Simulation summary

At the r2SCAN+rVV10 level, Ca2Mg(NO3)6·12H2O (R-3) shows an energy above the hull (EAH) of 0.0 meV per atom, an E_coh of 3.91 eV atom⁻¹ and a ρ_calc of 1.97 g/cm³.